Calculated properties

crystal  symmetry  case  method  remark  result
CaBa2F6  Immm, orthorhombic  O at the F position, at fractional coordinates (0, 0.23, 0.15), position 8l  r2SCAN with HSE06 band edges  -  unpaired-electron count n_unp at a net charge of +3 0.00; unpaired-electron count n_unp at a net charge of +2 1; unpaired-electron count n_unp at a net charge of +1 0.00; unpaired-electron count n_unp at a net charge of 0 1; unpaired-electron count n_unp at a net charge of -1 0.00
RhSr2SbO6  P2_1/c, monoclinic  Rh vacancy defect  r2SCAN with HSE06 band edges  further charges may be stable  unpaired-electron count n_unp at a net charge of -2 1; unpaired-electron count n_unp at a net charge of -3 0.00